TiAl on AlGaSb2(110)
functional: r2SCAN with HSE06 band edges
remark: this method failed a lab check: a barrier's change between two contacts on one III–V crystal; this method failed a lab check: a barrier's change between two nitrides or other such compounds on Si or Ge
electron barrier: 0.41 eV
hole barrier: 0.44 eV

Zn5Ga intermetallic (space group P-62m, no. 189)
functional: DFT-r2SCAN
volume: 15.4 Å³/atom